When ordered Ag2Se0.5S0.5 [Amm2] is calculated with a calculation of effective masses (r2SCAN on HSE06's structure, without spin-orbit coupling), the hole mass in the lightest direction is 0.25 mₑ, the hole mass in the heaviest direction is 1.86 mₑ, the holes' distance to the next band at their edge is 0.41 eV, the electrons' least distance to the next band, among the states near their edge is 0.22 eV, the holes' least distance to the next band, among the states near their edge is 0.16 eV and the mean mass of the heavier carrier in r2SCAN is 0.55 mₑ.